Lu2Sc2S4BrCl3 (space group Fmm2) by r2SCANh (remark: doubtful: it includes the strain energy of another functional's geometry) -> mixing enthalpy with respect to Pmm2 LuScS<sub>2</sub>Br<sub>2</sub> and Pmm2 LuScS<sub>2</sub>Cl<sub>2</sub> 2.411 meV/atom